## MnZnSi2O6 [C2/c, No. 15]
PBE+U results
cell volume V (Z = 4): 482.8 Å³

## BaMg2Zn2 [I4/mmm, No. 139]
PBEsol results
cell volume: 251.3 Å³
number of formula units Z: 2

## Sr7Mn6O19 [C2/m, No. 12]
r2SCAN results
volume of the conventional unit cell (64 atoms): 780.2 Å³

## NbMo6 [R-3m, No. 166]
MACE-MPA-0 (machine-learned potential) results
volume of the conventional unit cell (hexagonal axes, Z = 3): 336.1 Å³

## SrYAuS3 [P21/m, No. 11]
r2SCAN results
volume of the unit cell (12 atoms): 283.0 Å³

## monticellite (CaMgSiO4) [Pnma]
HSE06 results
unit-cell volume (28 atoms): 341.3 Å³

## KLiZrF6 [P4/nmm, No. 129]
r2SCAN results
volume of the unit cell (18 atoms): 269.6 Å³

## ZrSSe [Cm, No. 8]
HSE06+D3 results
conventional cell volume: 445.0 Å³
number of formula units Z: 6

## Na3LiCl3I [R3m]
PBEsol results
volume of the unit cell (hexagonal axes): 554.8 Å³
number of formula units Z: 3

## In4Al3P4Bi3 [R3m, No. 160]
r2SCAN results
unit cell volume (hexagonal axes): 1186 Å³
number of formula units Z: 3

## GaF3 [Pm-3m]
SevenNet-0 (machine-learned potential) results
unit-cell volume (4 atoms): 55.66 Å³

## FeGa2Si [P63/mmc, No. 194]
PET-OMat-S (machine-learned potential) results
unit cell volume (Z = 2): 111.0 Å³